Simulation summary

crystal	symmetry	method	result
Fe4MnTa5	P4/mmm, #123	r2SCAN	mean net atomic charge of Ta from Bader analysis 0.81 e; mean net atomic charge of Mn from Bader analysis -0.72 e; mean net atomic charge of Fe from Bader analysis -0.84 e
GaRh5Ta2	Pbam, #55	r2SCAN	mean net atomic charge of Ta from Bader analysis 1.57 e; mean net atomic charge of Rh from Bader analysis -0.72 e; mean net atomic charge of Ga from Bader analysis 0.46 e
ZnV2Ti2	I4/mmm, #139	r2SCAN	mean net atomic charge of Ti from Bader analysis 0.93 e; mean net atomic charge of V from Bader analysis -0.35 e; mean net atomic charge of Zn from Bader analysis -1.14 e
AlCrUO6	P-31c	r²SCAN+U	mean net atomic charge of Al from Bader analysis 2.59 e; mean net atomic charge of Cr from Bader analysis 1.91 e; mean net atomic charge of U from Bader analysis 3.11 e; mean net atomic charge of O from Bader analysis -1.27 e
CuCm2O4	I4/mmm, #139	r²SCAN+U	mean net atomic charge of Cu from Bader analysis 1.01 e; Bader partial charge averaged over Cm sites 2.10 e; mean net atomic charge of O from Bader analysis -1.30 e
W2InLaBa3O12	R3m, #160	r2SCAN	mean net atomic charge of Ba from Bader analysis 1.60 e; mean net atomic charge of La from Bader analysis 2.25 e; mean net atomic charge of In from Bader analysis 2.00 e; mean net atomic charge of W from Bader analysis 3.10 e; mean net atomic charge of O from Bader analysis -1.27 e
AlZn3Au4Ca2	P-4m2, #115	r2SCAN	mean net atomic charge of Ca from Bader analysis 1.48 e; mean net atomic charge of Au from Bader analysis -1.34 e; mean net atomic charge of Zn from Bader analysis 0.27 e; mean net atomic charge of Al from Bader analysis 1.58 e
Zn11CuSr	C2/m, #12	r2SCAN	mean net atomic charge of Sr from Bader analysis 1.29 e; mean net atomic charge of Cu from Bader analysis -0.31 e; mean net atomic charge of Zn from Bader analysis -0.09 e
YAgCr2O8	I-4m2	r2SCAN	mean net atomic charge of Ag from Bader analysis 0.88 e; mean net atomic charge of Y from Bader analysis 2.33 e; mean net atomic charge of Cr from Bader analysis 2.19 e; mean net atomic charge of O from Bader analysis -0.95 e
ZnAgMgY	F-43m, #216	r2SCAN	mean net atomic charge of Y from Bader analysis 1.55 e; mean net atomic charge of Mg from Bader analysis 1.49 e; mean net atomic charge of Ag from Bader analysis -1.68 e; mean net atomic charge of Zn from Bader analysis -1.36 e
SnY4AsSe2	P2/m, #10	r²SCAN+rVV10	mean net atomic charge of Y from Bader analysis 1.74 e; mean net atomic charge of Sn from Bader analysis -1.95 e; mean net atomic charge of As from Bader analysis -1.93 e; mean net atomic charge of Se from Bader analysis -1.53 e
Al2Pt2HfMg	P-3m1, #164	r2SCAN	mean net atomic charge of Mg from Bader analysis 1.61 e; mean net atomic charge of Hf from Bader analysis 1.68 e; mean net atomic charge of Pt from Bader analysis -3.33 e; mean net atomic charge of Al from Bader analysis 1.68 e
LuLa2Si2	P4/mbm, #127	r2SCAN	mean net atomic charge of La from Bader analysis 1.19 e; mean net atomic charge of Lu from Bader analysis 0.90 e; mean net atomic charge of Si from Bader analysis -1.64 e
GaCuCo2Sc4	R-3m, #166	r2SCAN	mean net atomic charge of Sc from Bader analysis 1.45 e; mean net atomic charge of Co from Bader analysis -1.40 e; mean net atomic charge of Cu from Bader analysis -1.47 e; mean net atomic charge of Ga from Bader analysis -1.52 e
ScPuBr5	P21/m	r²SCAN+rVV10	mean net atomic charge of Sc from Bader analysis 1.80 e; mean net atomic charge of Pu from Bader analysis 1.65 e; mean net atomic charge of Br from Bader analysis -0.69 e
ScCa2SbO6	P21/m, #11	r2SCAN	mean net atomic charge of Ca from Bader analysis 1.60 e; mean net atomic charge of Sc from Bader analysis 2.10 e; mean net atomic charge of Sb from Bader analysis 3.05 e; mean net atomic charge of O from Bader analysis -1.39 e
Sc4C2AsS	P-6m2, #187	r2SCAN	mean net atomic charge of Sc from Bader analysis 1.74 e; mean net atomic charge of C from Bader analysis -2.17 e; mean net atomic charge of As from Bader analysis -1.23 e; mean net atomic charge of S from Bader analysis -1.38 e
C24H30B2N2O2	P-1, #2	r²SCAN+rVV10	mean net atomic charge of C from Bader analysis 0.04 e; mean net atomic charge of H from Bader analysis 0.02 e; mean net atomic charge of B from Bader analysis 2.14 e; mean net atomic charge of O from Bader analysis -1.36 e; mean net atomic charge of N from Bader analysis -1.47 e
V6AuSb	Pm-3	r2SCAN	mean net atomic charge of V from Bader analysis 0.57 e; mean net atomic charge of Au from Bader analysis -1.97 e; mean net atomic charge of Sb from Bader analysis -1.43 e
Li2FeV(PO4)2	P21/m	r²SCAN+U	mean net atomic charge of Li from Bader analysis 0.91 e; mean net atomic charge of Fe from Bader analysis 1.53 e; mean net atomic charge of V from Bader analysis 1.58 e; mean net atomic charge of P from Bader analysis 3.86 e; mean net atomic charge of O from Bader analysis -1.58 e
ordered Sr0.5Ca0.5Sn3	P4/mmm, #123	r2SCAN	mean net atomic charge of Sr from Bader analysis 1.28 e; mean net atomic charge of Ca from Bader analysis 1.33 e; mean net atomic charge of Sn from Bader analysis -0.44 e
CdBi4Se7	P-3m1, #164	r²SCAN+rVV10	mean net atomic charge of Bi from Bader analysis 1.11 e; mean net atomic charge of Cd from Bader analysis 0.87 e; mean net atomic charge of Se from Bader analysis -0.76 e
Rh2RuFe	I4/mmm, #139	r2SCAN	mean net atomic charge of Fe from Bader analysis 0.68 e; mean net atomic charge of Ru from Bader analysis -0.03 e; mean net atomic charge of Rh from Bader analysis -0.32 e
C13H11BrN2O	P-1, #2	r²SCAN+rVV10	mean net atomic charge of C from Bader analysis 0.20 e; mean net atomic charge of H from Bader analysis 0.12 e; mean net atomic charge of O from Bader analysis -1.22 e; mean net atomic charge of N from Bader analysis -1.29 e; mean net atomic charge of Br from Bader analysis -0.08 e